Calculations on La3Mn2Sb3O14 (R-3m) with r²SCAN+SOC yield a magnetic anisotropy constant of 0.047 MJ/m³ and a magnetic anisotropy energy of 0.043 meV per magnetic atom.